First-principles data

r²SCAN run on CuPdO₃ (Cmmm, orthorhombic) finished: magnetic moment per formula unit = 0.00 μB